formula, symmetry, functional, coefficient of the T-linear term in the electronic heat capacity [mJ/(mol K²)]
TaW3Co8, P-4m2, PBEsol+DMFT, 72.34